Formula & Symmetry & Functional & Result \\
\hline
Sc$_{2}$PtCu$_{2}$AuAl$_{2}$ & P$\bar{4}$m2 & r²SCAN & ΔE$_{hull}$ 70 meV per atom; cohesive energy 4.73 eV/atom; density of states at the Fermi energy 0.47 per eV per atom; bare electronic specific heat coefficient γ 8.96 mJ/(mol K²); density 8.73 g cm⁻³; formation energy per atom including spin-orbit coupling -0.722 eV/atom \\
Sc$_{2}$VFe$_{5}$B$_{2}$ & P4/mbm & r²SCAN & ΔE$_{hull}$ 208 meV per atom; cohesive energy 5.03 eV/atom; density of states at the Fermi energy 0.58 per eV per atom; bare electronic specific heat coefficient γ 13.7 mJ/(mol K²); density 6.17 g cm⁻³ \\
Mg$_{7}$Au & Fm$\bar{3}$m & r²SCAN & ΔE$_{hull}$ 103 meV per atom; cohesive energy 2.04 eV/atom; density of states at the Fermi energy 0.45 per eV per atom; bare electronic specific heat coefficient γ 8.48 mJ/(mol K²); density 3.68 g cm⁻³; formation energy per atom including spin-orbit coupling -0.116 eV/atom \\
BiZrS2 & C2/c & r²SCAN & ΔE$_{hull}$ 115 meV per atom; cohesive energy 4.70 eV/atom; density of states at the Fermi energy 0.47 per eV per atom; bare electronic specific heat coefficient γ 4.40 mJ/(mol K²); density 6.16 g cm⁻³; formation energy per atom including spin-orbit coupling -1.248 eV/atom \\